crystal; symmetry; case; functional; remark; result
Ba₂MgPt₃Sn₄; No. 115; -; DFT-r2SCAN; -; "mean Bader atomic volume of barium 26.2 Å^3; mean Bader atomic volume of magnesium 7.5 Å^3; mean Bader atomic volume of platinum 28.7 Å^3; mean Bader atomic volume of tin 26.1 Å^3"
PrBS₃; No. 33; -; DFT-r2SCAN; -; "mean phonon frequency ⟨ω⟩ for Pr atoms 104 cm⁻¹; mean phonon frequency ⟨ω⟩ for B atoms 629 cm⁻¹; mean phonon frequency ⟨ω⟩ for S atoms 250 cm⁻¹"
Cu₃FeS₄; No. 121; -; r²SCAN + SOC; -; spin contribution to the magnetization 0.25 T
TbPSe4; P-1; -; DFT-HSE06; 4f levels left out; theoretical minimum direct energy gap 2.04 eV
Rb₂NaAgTiTe₄; No. 21; -; DFT-PBEsol; -; "S-wave velocity of the polycrystalline material 1.302 km/s; θ_D from elastic constants 131.0 K"
a-Zn₃₇.₅Ga₁₀O₅₂.₅; -; -; r²SCAN+rVV10; a learned potential made the glass; "mean Born effective charge (BEC) on gallium atoms 2.79 e; mean Born effective charge (BEC) on oxygen atoms -2.01 e; mean Born effective charge (BEC) on zinc atoms 2.07 e"
Zr₂Ni₂InSb; No. 122; -; DFT-r2SCAN; -; maximum polar-mode LO frequency ω_LO 253 cm⁻¹
PdGa5; I4/mcm; (001) surface, ending in half a plane of Ga over 2 Ga; DFT-r2SCAN; -; WF 4.62 eV
SrLaCuS3; Pnma; at 600 K; DFT-r2SCAN; -; "a-axis lattice thermal conductivity of a single 100 nm grain 1.0 W/m-K; κ_L ∥ b (within one 100 nm grain) 1.2 W/m-K; κ_L along c in a single 100 nm grain 0.95 W/m-K"
Cs2Sb4O11; C2/m; -; DFT-r2SCAN; -; "G-modulus 45.5 GPa; elastic modulus 117 GPa; Poisson's ratio 0.28; mass density 5.59 g/cc; inverse volume compressibility 86.5 GPa; universal anisotropy 0.51"
RbLi(BH₄)₂; No. 36; -; r²SCAN shifted to the HSE06 gap; -; "energy at which direct absorption first reaches 1 per micrometre 7.63 eV; theoretical optical absorption onset relative to E_g 0.53 eV; energy at which direct absorption first reaches 10 per micrometre 8.20 eV; direct absorption coefficient at 589 nm 0.00 per μm; ideal PCE at 0.5 μm absorber thickness (direct transitions only) 0.0 %"
lithium copper pyrophosphate; No. 15; -; DFT-r2SCAN; -; "elastic stiffness constant C11 164 GPa; elastic stiffness constant C12 38.2 GPa; elastic stiffness constant C13 45.1 GPa; elastic stiffness constant C22 69.9 GPa; elastic stiffness constant C23 49.6 GPa; elastic stiffness constant C33 68.4 GPa"
CaMn2O4-type manganese(II,III) oxide; -; at 600 K; r²SCAN+U; -; "50% quantile of the κ_L-weighted phonon frequency distribution for a 100 nm grain size 102 cm⁻¹; 90% quantile of the κ_L-weighted phonon frequency distribution for a 100 nm grain size 471 cm⁻¹"
ZrPdCuAl; P63mc; -; DFT-r2SCAN; -; "optical reflectivity R at 450 nm 51 %; optical reflectivity R at 550 nm 47 %; optical reflectivity R at 633 nm 43 %; optical reflectivity R at 650 nm 42 %"
V4CNS2; P-3m1; -; DFT-r2SCAN; -; "plasma frequency ω_p 2.16 eV; RMS Fermi velocity 1.41 ×10⁵ m/s; ρλ 17.4 ×10⁻¹⁶ Ω m²; smallest intraband plasma frequency 0.98 eV; plasma frequency along the direction where it is highest 2.55 eV; ρ_0λ along the best axis 12.4 ×10⁻¹⁶ Ω m²"
Ir₂HgGa; No. 131; -; DFT-PBEsol; -; k (193 nm) 2.297
Hf5Al3C; P63/mcm; -; DFT-r2SCAN; -; "number of electrons in occupied 5d states per Hf atom 3.0; normalized first moment of the occupied Hf 5d projected density of states about E_F -2.01 eV; number of electrons in occupied 3p states per Al atom 2.4; normalized first moment of the occupied Al 3p projected density of states about E_F -2.13 eV; number of electrons in occupied 2p states per C atom 3.3; normalized first moment of the occupied C 2p projected density of states about E_F -3.24 eV"
RaSrAl₄O₈; No. 44; -; DFT-r2SCAN; -; "minimum Al–O interatomic distance 1.75 Å; minimum Sr–O interatomic distance 2.55 Å; minimum Ra–O interatomic distance 2.87 Å"
Tm(0001) [P6₃/mmc]/As(0001) [R3̄m]; -; -; r²SCAN+rVV10; -; "W_sep 2.77 J/m2; shortest distance across the interface 2.67 Å; contact potential difference Φ(Tm) − Φ(As) -1.10 eV"
TiFe₆Ge₆; No. 71; on the lattice of MnFe6Ge6; DFT-r2SCAN; -; "average nearest-neighbor distance 2.508 Å; mean Ti-site bond distance (CN = 20) 3.069 Å"
ZrTa2Si; Cmcm; -; DFT-r2SCAN; -; "interband contribution to ε_2 at 0.5 eV 52; interband contribution to ε_2 at 0.75 eV 41; interband contribution to ε_2 at 1 eV 39; interband contribution to ε_2 at 1.25 eV 33; interband contribution to ε_2 at 1.5 eV 27; interband contribution to ε_2 at 2 eV 23"
Ac₂CuCoO₆; No. 12; -; r²SCAN+U shifted to the HSE06 gap; -; "RI (λ = 589 nm, ⊥ ab plane) 4.16; n_b(589 nm) 4.28; refractive index along the a axis at 589 nm 5.80"
HfO₂ with a crystalline Ti₃ZrN₄ overlayer, with 2 interfacial O atoms per nm²; -; -; DFT-r2SCAN; a learned potential made the glass; "electrode work function (WF) after interface cleavage 4.490 eV; unrelaxed work of separation 3.471 J/m2"
WSi; No. 198; -; DFT-r2SCAN; -; "principal component of the electric field gradient at the tungsten site -6.82 ×10²¹ V/m²; asymmetry parameter of the electric field gradient at W 0.00; principal component of the electric field gradient at the silicon site -3.31 ×10²¹ V/m²; asymmetry parameter of the electric field gradient at Si 0.00"
Zr₁₀MoBi₅; No. 97; -; DFT-r2SCAN; -; incompressibility 108 GPa
CeHfV₂O₆; No. 1; -; r²SCAN+U; -; "distance to the convex hull 73 meV/atom; mass density 7.00 g/cc"
ScGe₂(021) [Cmcm]/MgI₂(011̄1) [P3̄m1]; -; -; r²SCAN+rVV10; -; "shortest distance across the interface 2.75 Å; dipole potential step across the interface -0.18 eV"
Sn2AsP; R-3m; -; DFT-r2SCAN; -; "mean Bader atomic volume of tin 20.7 Å^3; mean Bader atomic volume of arsenic 25.2 Å^3; mean Bader atomic volume of phosphorus 23.6 Å^3"
BiRuS; No. 14; -; r²SCAN shifted to the HSE06 gap; -; "long-wavelength limit of the optical refractive index n_∞ 4.65; ε_∞ 21.6; refractive index at 589 nm 5.10; birefringence in the long-wavelength limit 0.346; birefringence (λ = 589 nm) 0.765; energy at which direct absorption first reaches 1 per micrometre 1.07 eV"
Mg₃Pd₂In(110) surface; No. 123; 8.7 Å film; rev-vdW-DF2; doubtful: it includes the strain energy of another functional's geometry; γ_surf 1.05 J/m2
PmGaTeO₆; No. 163; -; r²SCAN shifted to the HSE06 gap; -; "long-wavelength limit of the optical refractive index n_∞ 1.86; ε_∞ 3.47; refractive index at 589 nm 1.89; birefringence in the long-wavelength limit 0.018; birefringence (λ = 589 nm) 0.019; Abbe value 49"
CdInPSe; R3m; -; r²SCAN+rVV10; -; "mean force-constant self-term for Cd 94 N/m; mean force-constant self-term for In 137 N/m; mean force-constant self-term for P 161 N/m; mean force-constant self-term for Se 122 N/m"